Formula  Space group  Case  Method  Remark  Result
MgAgSn  F-43m  -  PET-OMat-S (machine-learned potential)  -  lowest optical phonon frequency at Γ (imaginary shown as negative) 127.2 cm-1
BaCdF4  Cmc21  -  r2SCAN shifted to the HSE06 gap  -  refractive index for 589 nm light polarised parallel to the a-axis 1.54; refractive index along the b axis at 589 nm 1.53; refractive index n_c at 589 nm 1.53
PtGe2  Fm-3m  -  PBEsol  without LO-TO splitting  highest-frequency Γ mode without LO–TO splitting 172 cm-1
tetragonal NbGa3(101)/hexagonal NbSi2(10-11) interface  -  -  r2SCAN+rVV10  -  W_sep 3.05 J m⁻²; minimum interfacial distance 2.36 Å; ΔΦ (NbGa3 relative to NbSi2) -0.04 eV
Ca3Mg2Cu2As4  P-3m1  -  r2SCAN + spin-orbit coupling  The undoped crystal's own electrons and holes change the coefficient by 10 μV/K or more up to 10¹⁸ per cm³ at 600 K and up to 10¹⁹ at 900 K, and the second set's often at heavier doping and lower temperature too. Those values hang on the gap, and on giving electrons and holes the same relaxation time. r2SCAN usually makes a gap too narrow. HSE06 gives these bands a gap of 0.87 eV  intrinsic electrical conductivity in the a direction divided by the relaxation time at 300 K 0.00016 ×10¹⁸ per Ω m s; intrinsic electrical conductivity in the a direction divided by the relaxation time at 600 K 0.074 ×10¹⁸ per Ω m s; intrinsic electrical conductivity in the a direction divided by the relaxation time at 900 K 0.73 ×10¹⁸ per Ω m s; intrinsic c-axis conductivity normalised by the relaxation time τ at 300 K 9.2e-06 ×10¹⁸ per Ω m s; intrinsic c-axis conductivity normalised by the relaxation time τ at 600 K 0.0038 ×10¹⁸ per Ω m s; intrinsic c-axis conductivity normalised by the relaxation time τ at 900 K 0.036 ×10¹⁸ per Ω m s
CuAu-ordered GaAlN2  P-4m2  electrons  r2SCAN + spin-orbit coupling  -  (PF/τ)_max (300 K) 2.2 ×10¹⁰ W/(m K² s); (PF/τ)_max (600 K) 9.2 ×10¹⁰ W/(m K² s); (PF/τ)_max (900 K) 21 ×10¹⁰ W/(m K² s)
orthorhombic MoO3(100)/cubic AlP(110)  -  -  r2SCAN+rVV10 with HSE06 band edges  -  valence band discontinuity ΔE_v (positive if higher in MoO3) -2.02 eV; conduction band discontinuity ΔE_c (positive if higher in MoO3) -1.09 eV
Hg2UF6  P-31m  -  r2SCAN+rVV10  -  real part of the dielectric function at 633 nm 2.6; absorptive part ε_2 of the complex permittivity for 633 nm light 0.13
La2Pt3Zn4In  P-4m2  -  r2SCAN  -  computed E_g^SOC 0.00 eV
Hg3In3As2PSe3  Cm  +4.5% biaxial strain in (010), no Poisson relaxation  PET-MAD-S 1.6 (machine-learned potential)  -  lowest optical phonon frequency at Γ (imaginary shown as negative) 27.79 cm-1
GdMoO4Cl(001) surface  C2/m  Cl-terminated, with Gd, 2 O, O and Mo beneath  r2SCAN  -  position of filled surface states above the valence band edge 0.52 eV; half the trace of the surface stress tensor (tensile positive) 0.2 N/m
PdPt3Sb8  R-3  -  r2SCAN  -  Pd 4d PDOS at E_F (states/eV/Pd atom) 0.067; Pt 5d PDOS at E_F (states/eV/Pt atom) 0.053; Sb 5s PDOS at E_F (states/eV/Sb atom) 0.016; Sb 5p PDOS at E_F (states/eV/Sb atom) 0.14
Ca2Mg3La  P4/mmm  -  HSE06  -  electronic density of states near the Fermi level (within about 0.2 eV) 0.790 states/eV per atom
C6H16Cl2N2O3  P2_1  -  r2SCAN+rVV10 and r2SCAN  -  maximum longitudinal piezoelectric stress coefficient 0.08 C/m²; max. coupling kt² 0.4 %; highest transverse thin-film piezoelectric coefficient e_31,f 0.18 C/m²; maximum harvesting FOM (e_31,f)²/(ε_0ε_r) 0.8 GPa
BaSiBr  I-4  -  DD-RSH-CAM with spin-orbit coupling  -  computed DD-RSH-CAM minimum direct gap minus fundamental gap 0.06 eV
TcBr3Cl  Cc  -  r2SCAN+rVV10  -  largest sphere-integrated spin magnetisation 1.86 Bohr magnetons; min E(other magnetic orders) − min E(altermagnetic orders) -13 meV per magnetic atom